DFT results

According to HSE06 hybrid DFT, In substituting for Si at the MoSi2(001)/Si(110) interface (impurity sheet density 1.59×10¹⁴ cm⁻²) (remark: an idealized interface; the same calculation in r2SCAN failed its lab check) has an electron barrier of 0.74 eV and a hole barrier of 0.41 eV.